Simulation summary

1. disilicon dinitride oxide in Cmc2₁, orthorhombic, Ga atom occupying a Si lattice site (Ga_Si): r2SCAN with HSE06 band edges (remark: further charges may be stable) free-to-bound emission linewidth at 300 K (electron capture in charge state 0) 0.73 eV